First-principles data

PBEsol+U+SOC predicts that vanadium dioxide (VO2) in Fm-3m, no. 225 has a net moment of 0.33 μB per atom.
r²SCAN predicts that CrSi2-type HfSn2 has a net moment of 0.00 μB per atom.
r²SCAN predicts that MnNi4Al3 in R-3m, no. 166 has a net moment of 0.00 μB per atom.
r²SCAN+rVV10 predicts that K16Zn8OTe15 in Pmn2_1, no. 31 has a net moment of 0.00 μB per atom.
r²SCAN predicts that Zr19MoSb12N3Te in P312, no. 149 has a net moment of 0.00 μB per atom.
MS1 gives a (10-10)-oriented film of TiCu2 (thickness ≈ 7 Å, Co substituted for the outermost Cu) a net moment of 0.46 μB per atom.
r²SCAN predicts that Ta2Mn3Ge in P6_3/mmc, no. 194 has a net moment of 0.00 μB per atom.
r²SCAN gives Mn2CoPo in P4/nmm, no. 129 a net moment of 2.25 μB per atom.
r²SCAN gives the (110) surface of MgMnRhPt in F-43m, no. 216 (6.5 Å thin film) a net moment of 1.15 μB per atom.
r²SCAN+U gives NaPuF5 in P-1, no. 2 a net moment of 0.57 μB per atom.
r²SCAN gives the (10-10) surface of Ni5Si in P-62m, no. 189 (3.7 Å thin film) a net moment of 0.42 μB per atom.
r²SCAN+rVV10 gives Rb2BiNpS4 in P2/m, no. 10 a net moment of 0.00 μB per atom.
r²SCAN gives cobalt digermanide (CoGe2) in Cmce, no. 64 a net moment of 0.00 μB per atom.
r²SCAN+U gives Fe2GaVO6 in R3 a net moment of 0.80 μB per atom.
r²SCAN gives AgPtAl2O4 in P2/m, no. 10 (remark: the magnetic order is undecided) a net moment of 0.04 μB per atom.
r²SCAN gives Fe3GaN in R-3m a net moment of 0.00 μB per atom.
mTASK gives FeZn in Pm-3m, no. 221 a net moment of 1.47 μB per atom.
r²SCAN+U predicts that LuNiF6 in C2/m, no. 12 has a net moment of 0.12 μB per atom.
r²SCAN gives TmHg in Pm-3m, no. 221 a net moment of 0.75 μB per atom.
r²SCAN gives LaPd2O3 in Pmmn, no. 59 a net moment of 0.00 μB per atom.
r²SCAN gives Mg2CoNiAs2 in Ibam, no. 72 a net moment of 0.00 μB per atom.
r²SCAN gives Na5LiAl2F12 in R-3, no. 148 a net moment of 0.00 μB per atom.
r²SCAN+rVV10 gives InAlSi2Se4S2 in C2, no. 5 a net moment of 0.00 μB per atom.
r²SCAN predicts that TiGe3N5 in R3m (remark: the magnetic order is undecided) has a net moment of 0.09 μB per atom.
r²SCAN predicts that Mn3Sb in P63/mmc has a net moment of 0.00 μB per atom.
r²SCAN gives alpha-beryllium hydride a net moment of 0.00 μB per atom.
r²SCAN gives BaY3(BO3)4 in R32 a net moment of 0.05 μB per atom.
r²SCAN gives Pb16MnZr15O48 in P1 (remark: the magnetic order is undecided) a net moment of 0.04 μB per atom.
r²SCAN gives Sn7Ge16WO48 in C2, no. 5 (remark: the magnetic order is undecided) a net moment of 0.03 μB per atom.
r²SCAN gives TiFeGe in Amm2, no. 38 a net moment of 0.00 μB per atom.
r²SCAN predicts that scandium polonide (ScPo) in Fm-3m, no. 225 (remark: the magnetic order is undecided) has a net moment of 0.00 μB per atom.
r²SCAN gives VMnFe14 in Cmmm, no. 65 a net moment of 2.32 μB per atom.